Computed values

When Ta2NbWC2 [P3m1, No. 156] is calculated with PBEsol, the unit cell volume (Z = 1) is 79.85 Å³.